Compound	Space group	Theory	Result
monoclinic Sr2LaAlO5	C2, #5	hybrid DFT (HSE06)	conventional cell volume (36 atoms) 510.8 Å³
hcp Ag	P63/mmc	DFT (LDA)	volume of the conventional unit cell (2 atoms) 32.65 Å³; volume per atom 16.32 Å³